{"formula": "Cu3Pd (Fm-3m, disordered fcc (A1))", "source": "measured", "Sommerfeld coefficient [mJ/(mol K²)]": 3.08}
{"formula": "PrOs4As12 (Im-3, filled skutterudite, approximate, in antiferromagnetic phase below about 1.3 K; much smaller above 10 K)", "source": "measured", "Sommerfeld coefficient [mJ/(mol K²)]": 1003}
{"formula": "Ag", "source": "measured", "Sommerfeld coefficient [mJ/(mol K²)]": 0.661}
{"formula": "CeNi9Ge4 (C/T at 80 mK, not extrapolated; non-Fermi-liquid heavy fermion, 0.08 K)", "source": "measured", "Sommerfeld coefficient [mJ/(mol K²)]": 5502}